Simulation summary

AMSET (on r2SCAN's bands) predicts that Sn2Ca6Sr3GeS12 (P3m1) (wavelength: 580, thickness: 500, diameter: 5, bias: 0, gap: HSE06, bands: semilocal) has an electron drift mobility in the photodiode of 93.4 cm²/Vs and a hole drift mobility in the photodiode of 153.9 cm²/Vs.